Computed values

MACE-MPA-0+D3(BJ) (machine-learned potential) predicts that triclinic ZnGa2SeSTe2 (P1) ((100)-plane biaxial strain: -2%) has an energy relative to the unstrained structure of 4.924 meV atom⁻¹ and a half-trace of the in-plane stress tensor (compression negative) of -1.534 GPa.